Calculated properties

Q: What does r2SCAN+rVV10 give for KBeInCl₄ (No. 11)?
A: The calculated dE_g^dir/d ln V is 2.10 eV and the bulk modulus −V(∂P/∂V) is 17.3 GPa.

Task: estimate the r2SCAN meta-GGA result for Sr₈Co₃N₈ (No. 12).
Answer: E_hull 0.0 meV per atom, cohesion energy 4.22 eV/atom and ρ_calc 4.60 g/cc

Q: What does r2SCAN meta-GGA give for Zr2WSi2 (P4/mbm)?
A: The modulus of rigidity is 117 GPa, the modulus of elasticity in tension is 289 GPa, the Poisson's ratio σ is 0.23, the ρ_calc is 8.24 g/cc, the bulk modulus −V(∂P/∂V) is 179 GPa and the A_U is 0.25.

Task: estimate the r2SCAN with HSE06 band edges result for V on Mg's site in MgScGaO4 (Imma).
Answer: unpaired-electron count n_unp at a net charge of +3 0.00, unpaired-electron count n_unp at a net charge of +2 1, unpaired-electron count n_unp at a net charge of +1 2 and unpaired-electron count n_unp at a net charge of 0 3

Q: What does HSE06 hybrid DFT give for HfZrSe2S2 (P2/m)?
A: The calculated electronic band gap is 1.14 eV.

Task: estimate the r2SCAN meta-GGA result for W₂Si (No. 162) ((0001) in-plane biaxial strain of +1%).
Answer: volume 17.8 A^3/atom

Task: estimate the r2SCAN meta-GGA result for the (010) facet of Sr₂Al₆O₁₁ (No. 58) (outermost layer SrO₂, subsurface Sr, from the bulk band edges).
Answer: E_vac − E_CBM -0.18 eV

Task: estimate the HSE06 with spin–orbit coupling result for holes in the valence band of orthorhombic GeS (No. 62).
Answer: max. power factor/τ (T = 300 K) 13 ×10¹⁰ W/(m K² s), max. power factor/τ (T = 600 K) 39 ×10¹⁰ W/(m K² s) and max. power factor/τ (T = 900 K) 64 ×10¹⁰ W/(m K² s)